ZnBaCl₄ [Pbcn, orthorhombic], temperature: 300 | PBEsol | lattice thermal conductivity along c at 300 K by the Boltzmann equation in PBEsol: 0.56 W/(m K)
triclinic CaGe₂O₅, temperature: 300, grain: 20 | PBEsol | lattice thermal conductivity along c at 300 K by the Boltzmann equation in PBEsol: 6.20 W/(m K)